La2MnNiO6 (P-62c, hexagonal) by r²SCAN+U => mass density 6.75 g/cm³, signed distance to the hull of all other phases (positive above) 61 meV atom⁻¹
MgCrRh6 (P4/mmm) by DFT-r2SCAN => number of 3d electrons per chromium atom in filled states 4.9, occupied Cr 3d band centre relative to EF -2.42 eV, number of 4d electrons per rhodium atom in filled states 8.3, occupied Rh 4d band centre relative to EF -2.77 eV
IrTe2 on Ge(110) by DFT-r2SCAN => specific interface energy γi 0.19 J/m^2
YCu5(10-10) (P6/mmm)/Sm2O2S(01-11) (P-3m1) Schottky contact by r²SCAN+rVV10 with HSE06 band edges (remark: this method failed a lab check: a barrier's change between two metals on one substrate; 4f levels left out) => Schottky barrier Φn 0.89 eV, Schottky barrier Φp 3.04 eV
Ca5O24Tc6 (C2, monoclinic) by DFT-r2SCAN => enthalpy of formation -2.14 eV per atom
Mg2Ni (I4/mcm, tetragonal) by DFT-r2SCAN => real relative permittivity (n² − k²) at 633 nm -3.9, imaginary permittivity ε″ at 633 nm 16
ScGeSbSe4 (R3m) by rev-vdW-DF2 => enthalpy of formation -0.76 eV per atom
Ru6Si5Zn (Immm, orthorhombic) by DFT-r2SCAN => number of 4d electrons per ruthenium atom in filled states 7.6, occupied Ru 4d band centre relative to EF -2.93 eV, number of 3d electrons per zinc atom in filled states 9.9, occupied Zn 3d band centre relative to EF -7.49 eV, number of 3p electrons per silicon atom in filled states 2.6, occupied Si 3p band centre relative to EF -5.02 eV